First-principles data

- TcTmF7 (No. 4): r2SCAN meta-GGA maximum atomic-sphere spin moment excluding 4f moments 1.72 Bohr magnetons, stabilization energy of the best altermagnetic state over the best competing magnetic state -0.3 meV per magnetic atom